Formula  Space group  Theory  Result
Sc4GeAlC2  P-6m2  PET-OMat-S (machine-learned potential)  volume of the unit cell 138.8 Å³; number of formula units Z 1
KNa5NiO4  Cc  PBE+U  unit-cell volume (Z = 4) 639.3 Å³